Simulation summary

Q: What does r²SCAN give for VCoB3 (010) in No. 63 (top layer Co, then B)?
A: The half the trace of the surface stress tensor (tensile positive) is 3.8 N/m.

Task: estimate the r²SCAN result for Pd8Zn in I4/mmm.
Answer: bulk modulus B 181 GPa

Task: estimate the PET-OMat-S+D3(BJ) (machine-learned potential) result for Xe (xenon) in No. 225.
Answer: V/N 62.8 Å3/atom

Q: What does r²SCAN give for Y3Ir2PdAl3 in No. 189?
A: The mean Y Bader volume is 14.6 Å³, the mean Ir Bader volume is 32.2 Å³, the mean Pd Bader volume is 30.7 Å³ and the mean Al Bader volume is 11.4 Å³.

Task: estimate the PET-OMat-S (machine-learned potential) result for chalcopyrite zinc germanium diarsenide.
Answer: frequency of the lowest Γ-point optical mode (negative values denote imaginary frequencies) 71.01 1/cm

Task: estimate the HSE result for a Zr substitutional on In (Zr_In) (11-fold site) in Ni2In3 in No. 164 (site fraction 1/27).
Answer: DOS within ~0.4 eV of EF 0.273 states/eV per atom

Q: What does r²SCAN give for Cu3Ga in No. 194?
A: The imaginary part of the dielectric constant due to interband transitions at 0.5 eV is 59, the imaginary part of the dielectric constant due to interband transitions at 0.75 eV is 41, the imaginary part of the dielectric constant due to interband transitions at 1 eV is 19, the imaginary part of the dielectric constant due to interband transitions at 1.25 eV is 8.2, the imaginary part of the dielectric constant due to interband transitions at 1.5 eV is 5.6 and the imaginary part of the dielectric constant due to interband transitions at 2 eV is 4.1.

Q: What does r²SCAN give for SrHfGe2O7 in No. 5?
A: The electron effective mass along c is 0.43 m0, the me* (⊥ bc) is 0.45 m0 and the electron effective mass along the b axis is 0.49 m0.

Q: What does r2SCAN+rVV10 give for Fr2YInBr6 in Fm-3m?
A: The highest-frequency Br NQR line is 35.6 MHz.

Task: estimate the r²SCAN result for CaMn2As2 in P-3m1.
Answer: calculated density 4.62 g/cm³, formation energy with respect to competing phases -117 meV/atom and atomization energy per atom 3.77 eV/atom

Task: estimate the HSE result for In2Se3 (indium sesquiselenide) in No. 148.
Answer: calculated band gap 0.42 eV
Measurements on In2Se3 (phase not stated) find a band gap of 1.3 eV.

Task: estimate the r²SCAN result for TiIrZnAl in No. 216.
Answer: heat of formation -0.74 eV/atom